compound	symmetry	functional	result
B4 MgO	-	DFT (r2SCAN)	unit-cell volume 46.88 Å³; number of atoms in the cell 4
Ag-In compound Ag3In2	P-3m1, trigonal	PET-OMat-S (machine-learned potential)	conventional cell volume (Z = 1) 109.3 Å³